Simulation summary

PBEsol run on ordered AgAl0.5Ga0.5Se2 (space group I-4, no. 82), -1.6% equibiaxial strain in (001) finished: hole effective mass m_h* harmonically averaged over directions = 0.223 m₀, strain-induced change in total energy = 2.297 meV/atom, mean in-plane stress (negative in compression) = -0.939 GPa
BEEF-vdW, on RPBE's structures run on Ni12GaB5 (space group Immm, no. 71), (111) surface finished: E_ads(H) from BEEF-vdW = -0.47 eV, adsorption energy ΔE_ads of CO calculated with the BEEF-vdW functional = -1.51 eV, BEEF-vdW adsorption energy of H relative to that of CO = 1.03 eV
r2SCAN+rVV10 run on Cs5RuO4F2 (space group Amm2, no. 38) finished: average electron effective mass = 43.00 m₀
r2SCAN run on Ba2OsH6 (space group Fm-3m, no. 225), absolute temperature 300 K finished: upper cut-off frequency enclosing 50% of the integrated spectral thermal conductivity κ(ω) for 100 nm grains = 65 1/cm, upper cut-off frequency enclosing 90% of the integrated spectral thermal conductivity κ(ω) for 100 nm grains = 104 1/cm
r2SCAN+rVV10 run on InGa2Al3P6 (space group P-4m2, no. 115), point defect Pb_Ga, 1 in every 4 substituted finished: computed max. energy gap near E_F = 0.663 eV, computed HOMO-LUMO energy gap ΔE_HL = 0.000 eV
HSE06 run on ordered Cs0.5K0.5CdAs0.25P0.75 (space group Cm, no. 8), P = 0.5 GPa (remark: without LO-TO splitting) finished: ω_max(Γ) = 302 1/cm
r2SCAN run on Pt3In (space group I4/mmm, no. 139) finished: mass density = 17.88 g/cm³, ⟨d_NN⟩ = 2.818 Å, unit cell dimension a = 4.090 Å, cell parameter along the c axis = 15.55 Å, average Pt-site bond length (12 nearest neighbors) = 2.845 Å; vs measured: Pt3In (yixunite, Pm-3m): density = 18.33 g/cm³
r2SCAN+U run on Cr(BF4)2 (space group C2/c, no. 15), absolute temperature 300 K finished: cutoff frequency for 50% of the phonon heat transport = 43 1/cm
r2SCAN run on Nb2Mn3Ru (space group C2/m, no. 12) finished: largest magnetic moment from the spin density integrated over an atomic sphere = 3.02 Bohr magnetons
r2SCAN run on ZrIrAl (space group Pnma, no. 62) finished: ratio of absorption cross-section to particle volume for a small sphere suspended in water at wavelengths of 400 to 700 nm = 13 μm²/μm³, ratio of absorption cross-section to particle volume for a small sphere suspended in water at wavelengths of 700 to 1350 nm = 4.8 μm²/μm³
DD-RSH-CAM run on Rb2PdF2Br2 (space group Pmm2, no. 25) finished: computed smallest direct gap = 5.403 eV
r2SCAN run on CaAu2In5 (space group Immm, no. 71) finished: average QTAIM atomic volume of Ca = 16.2 Å³, average QTAIM atomic volume of Au = 28.8 Å³, average QTAIM atomic volume of In = 23.7 Å³
r2SCAN run on MnTi2S4 (space group C2/m, no. 12) finished: shear modulus μ = 47.0 GPa, Young's modulus E = 115 GPa, Poisson's ratio σ = 0.23, mass density = 3.73 g/cm³, incompressibility K = 69.7 GPa, Ranganathan–Ostoja-Starzewski anisotropy index = 0.22
r2SCAN run on Sc2Ni6Al (space group P-3m1) finished: interband ε_2 at 0.5 eV = 87, interband ε_2 at 0.75 eV = 41, interband ε_2 at 1 eV = 37, interband ε_2 at 1.25 eV = 38, interband ε_2 at 1.5 eV = 33, interband ε_2 at 2 eV = 22
MS-PBEl run on MnPd14Ag (space group P4/mmm, no. 123) finished: N(E) within ~0.4 eV of E_F = 1.228 states/eV per atom, degree of spin polarisation around E_F = -8.34 %, largest on-site spin moment = 4.157 Bohr magnetons
r2SCAN with HSE06 band edges run on BeSnAsP (space group I212121), P vacancy finished: zero-phonon line (ZPL) for hole capture at q = -1 = 0.85 eV, Franck-Condon shift d_FC for capture of a hole by a center of charge -1 = 0.20 eV, average vibrational quantum for hole capture by a center of charge -1 = 23 meV, lower limit on the Huang–Rhys factor for hole capture by a center of charge -1 = 8.8, crossing-point barrier for nonradiative multiphonon hole capture by the center in charge state -1 = 0.52 eV, photoluminescence peak energy for radiative recombination of a valence-band hole with the defect in charge state -1 = 0.65 eV